DFT results

formula	space group	theory	result
cubic Ca3AsBi	Pm-3m	WC	cell volume 162.2 Å³; number of atoms in the cell 5
Li2TaNbO6	C2	GGA-PBEsol	cell volume 238.2 Å³; number of atoms in the cell 20
CsCl-type YAu	-	r2SCAN meta-GGA	cell volume V (Z = 1) 46.08 Å³
orthorhombic Ta2Ru	Fmmm	r2SCAN+D3(BJ)+SOC	cell volume V 195.1 Å³; number of atoms in the cell 12